Calculated properties

Task: estimate the r²SCAN result for Mo<sub>5</sub>Y in P4/mmm.
Answer: cell volume per atom 18.0 Å³ per atom